HfZr [Pmma] by PBEsol -> resistivity at 300 K of a square wire 8 nm wide 48.7 μΩ cm
AuCdSn [F-43m] by PBEsol -> resistivity at 300 K of a square wire 8 nm wide 21.7 μΩ cm
Sr3Al2Si2 [Immm] by PBEsol -> resistivity at 300 K of a square wire 8 nm wide 38.9 μΩ cm
BePd<sub>2</sub>SiY [I4mm] by PBEsol -> resistivity at 300 K of a square wire 8 nm wide 35.2 μΩ cm
AlHfPt<sub>2</sub> [P6<sub>3</sub>/mmc] by PBEsol -> resistivity at 300 K of a square wire 8 nm wide 30.9 μΩ cm
ordered Hf<sub>0.5</sub>Ti<sub>0.5</sub>Ru [Fm-3m] by PBEsol -> resistivity at 300 K of a square wire 8 nm wide 44.0 μΩ cm
H<sub>2</sub>KPd [P4/mmm] by PBEsol -> resistivity at 300 K of a square wire 8 nm wide 5.9 μΩ cm
NaLiPd2 [P-6m2] by PBEsol -> resistivity at 300 K of a square wire 8 nm wide 9.1 μΩ cm
In<sub>3</sub>Zr [I4/mmm] by PBEsol -> resistivity at 300 K of a square wire 8 nm wide 33.8 μΩ cm
trigonal dititanium carbide [R-3m] by PBEsol -> resistivity at 300 K of a square wire 8 nm wide 32.0 μΩ cm
B2 MgAg [Pm-3m] by PBEsol -> resistivity at 300 K of a square wire 8 nm wide 12.8 μΩ cm
BeGaIr<sub>2</sub> [Fm-3m] by PBEsol -> resistivity at 300 K of a square wire 8 nm wide 12.2 μΩ cm